Computed values

cubic Ag₃Ge₅P₆ in I4̄3m, calculated at 300 K; r²SCAN; lattice thermal conductivity without isotope scattering: 0.80 W m⁻¹ K⁻¹; volumetric specific heat at constant volume: 1.88 MJ/(m³ K); heat-capacity-weighted anharmonic phonon linewidth as a percentage of frequency: 5.5; 3rd-order/2nd-order force ratio in percent for thermal displacements with classical statistics: 17